Calculated properties

Task: estimate the HSE06+BSE result for Cs2LiAlCl6 [Fm-3m, No. 225].
Answer: binding energy E_b of the lowest-energy direct exciton 0.868 eV and refractive index n at 589 nm with electron-hole interaction 1.871

Q: What does HSE06+BSE give for calcia(0001) surface [P63/mmc, No. 194] (thickness t = 9.5 Å)?
A: The binding energy E_b of the lowest-energy direct exciton is 1.014 eV and the lowest optically allowed excitonic transition energy is 3.424 eV.